AM05 gives L12 Ir₃Ti (space group Pm3̄m, no. 221) a density of states within about 0.4 eV of the Fermi level of 0.738 states/eV per atom.
r²SCAN+SOC predicts that the point defect Te(Se) (site 1 of 5) in monoclinic S₅Se₅Ta₂W₃ (space group Cm, no. 8) (on 1 of 15 sublattice sites) has a density of states within about 0.4 eV of the Fermi level of 0.232 states/eV per atom.
PBEsol gives cubic Mn₃O₄Zn (space group P4̄3m, no. 215) (remark: not the ground state) a density of states within about 0.4 eV of the Fermi level of 0.211 states/eV per atom, a spin polarisation near the Fermi level of 83.43 %, a shear modulus (Hill average) of 20.36 GPa, a Young's modulus (Hill average) of 58.11 GPa, a highest zone-centre vibration of the computed cell of 483.0 cm⁻¹ and a largest spin moment on one atom of 4.082 μB.
rMS-RPBEl gives BaCaSb (space group P4/nmm) a density of states within about 0.4 eV of the Fermi level of 1.128 states/eV per atom.